Computed values

- α-Co2Si (100)/tetragonal Ni2B (211): r²SCAN+rVV10 ideal work of separation 5.10 J/m², shortest interfacial contact distance 1.99 angstrom, CPD -1.27 eV